First-principles data

We ran r2SCAN on a defect pair of Be incorporated on the Si sublattice and Mg incorporated on the Si sublattice in 4H-carborundum and found that its transition level ε(0/1-) measured from the VBM is 0.38 eV, its transition level ε(1-/2-) measured from the VBM is 0.82 eV and its transition level ε(2-/3-) measured from the VBM is 1.21 eV.
We ran r2SCAN on tetragonal GaPtSrGe2 [I-4m2, No. 119] and found that its number of electrons in occupied 5d states per Pt atom is 9.1, its occupied Pt 5d band center relative to the Fermi level is -3.47 eV, its number of electrons in occupied 4s states per Ga atom is 1.1, its occupied Ga 4s band center relative to the Fermi level is -7.02 eV, its number of electrons in occupied 4p states per Ga atom is 2.2 and its occupied Ga 4p band center relative to the Fermi level is -4.63 eV.
When monoclinic SnSe5 [C2/m, No. 12] is calculated with strained cells' levels (r2SCAN, without spin-orbit coupling), the electron deformation potential is 2.1 eV.
When electron transport in hexagonal LaPO4 (lanthanum(III) phosphate) [P6_222, No. 180] is calculated with r2SCAN + spin-orbit coupling (remark: The electrons are so heavy that they may hop rather than move in bands, which the calculation assumes), the S (900 K, doping 1e+18 cm⁻³) is -953 uV/K, the S (900 K, doping 1e+19 cm⁻³) is -754 uV/K, the S (900 K, doping 1e+20 cm⁻³) is -556 uV/K and the S (900 K, doping 1e+21 cm⁻³) is -357 uV/K.
We ran PET-OMat-S+D3(BJ) (machine-learned potential) on monoclinic Cd2PbSSe2 [Cm, No. 8] and found that its softest optical mode frequency at q = 0 (negative if unstable) is 23.77 1/cm.
When a vertical HgI2/GaS heterostructure of monolayers is calculated with r2SCAN+rVV10 with HSE06 band edges (remark: this method failed a lab check: barrier for holes), the valence band offset ΔE_v (positive if lower in HgI2) is -0.336 eV.
When hexagonal antiperovskite Ba3SbN (at T = 300 K) is calculated with r2SCAN+rVV10, the median phonon group velocity (heat-carrying modes, κ_max direction) is 2.3 km s⁻¹ and the median lifetime of the phonons responsible for heat conduction along the easiest heat-flow direction is 3.5 ps.
We ran r2SCAN+rVV10 on triclinic PtCu2Br5 [P1, No. 1] and found that its computed min. direct gap is 0.26 eV.
We ran r2SCAN on orthorhombic Lu3BC3 [Cmcm, No. 63] and found that its mean Bader effective charge Q_B of Lu is 1.81 e, its mean Bader effective charge Q_B of B is 1.64 e and its mean Bader effective charge Q_B of C is -2.35 e.
We ran r2SCAN with HSE06 band edges on a N monovacancy in orthorhombic zinc germanium dinitride (Wyckoff position 4a (0.1, 0.14, 0.39)) (remark: further charges may be stable) and found that its ZPL for capture of a valence-band hole (initial charge state 0) is 2.63 eV, its E_rel (h⁺ capture at q = 0) is 0.55 eV, its mean phonon energy E_ph for capture of a hole by the 0 charge state is 54 meV, its lower bound on the Huang–Rhys factor S for hole capture in charge state 0 is 10.4, its classical barrier for nonradiative hole capture in charge state 0 is 1.95 eV and its peak photon energy emitted if hole capture by the 0 charge state is radiative is 2.08 eV.
When orthorhombic Ga4Nb3Ti [Pmn2_1, No. 31] is calculated with r2SCAN, the ε′(633 nm) is 2.4 and the Im(ε) at 633 nm is 25.
When tetragonal CuAg2W [P4/mmm, No. 123] is calculated with PBEsol, the softest optical mode frequency at q = 0 (negative if unstable) is 92.62 1/cm.
We ran r2SCAN on orthorhombic CdTlNa2F8 [Pmmm, No. 47] and found that its DOS at the Fermi level (SOC included) is 0.54 per eV per atom.
We ran r2SCAN on monoclinic AlCu [Cm, No. 8] and found that its stiffness coefficient c44 is 59.3 GPa, its stiffness coefficient c55 is 61.7 GPa, its stiffness coefficient c66 is 41.3 GPa, its stiffness coefficient c15 is 2.2 GPa, its stiffness coefficient c25 is -13.2 GPa and its stiffness coefficient c35 is -3.9 GPa.
When Ca(SCN)2 [C2/c] is calculated with HSE06, the computed energy band gap is 4.6 eV.
We ran WC on monoclinic AuAgCoY8 [Cm, No. 8] and found that its formation energy per atom is -0.3 eV atom⁻¹.
We ran r2SCAN on trigonal CeLi3P2 [P-3m1, No. 164] and found that its magnetization M is 0.2 μ_B/atom.
When a-Si0.4Al0.31Ti0.19B0.1O1.795 is calculated with r2SCAN+rVV10 (remark: a learned potential made the glass), the c_v (harmonic, 500 K) is 0.957 J g⁻¹ K⁻¹ and the c_v (harmonic, 600 K) is 1.01 J g⁻¹ K⁻¹.
We ran r2SCAN+rVV10 on a cubic Nb3Ge (110)/sillenite-type Bi12SiO20 (110) stack (remark: this method failed a lab check: work of separation) and found that its work of interfacial separation is 3.26 J/m^2.
We ran HSE06 on trigonal ordered CdSe0.5Te0.5 [P3m1, No. 156] and found that its a-axis length is 4.492 Å, its lattice parameter c is 7.350 Å, its calculated density is 5.577 g/cm^3, its avg. NN distance r_NN is 2.708 Å, its shortest center-to-vertex distance in the Te coordination polyhedron is 2.800 Å and its first-shell Te bond distance (max.) is 2.845 Å.
When the (121) face of tetragonal PdSe (palladium monoselenide) [P4_2/m, No. 84] is calculated with r2SCAN, the E_vac − E_VBM is 5.6 eV.
When Sr3Hf2O7 [Ccce] is calculated with r2SCAN+rVV10, the equilibrium crystal shape (ECS) elongation is 1, the equilibrium morphology flatness is 1.268, the largest {hkl} Wulff area fraction is 39 %, the weighted surface energy γ̄ (Wulff shape) is 1.19 J/m^2, the formation energy at a particle size of 5 nm is -3.441 eV atom⁻¹ and the sphericity (Wulff construction) is 0.87.
When GeAsS [Pnna] is calculated with r2SCAN+rVV10, the computed min. direct gap is 2.28 eV.
We ran r2SCAN on trigonal Pd3Li2Ge [P-3m1, No. 164] and found that its intraband plasma frequency is 5.25 eV, its v_F,rms is 4.90 ×10⁵ m/s, its figure of merit ρ_0λ is 10.5 ×10⁻¹⁶ Ω m², its min. plasma freq. is 4.94 eV, its ħω_p (max) is 5.39 eV and its figure of merit ρλ along the optimal transport axis is 9.63 ×10⁻¹⁶ Ω m².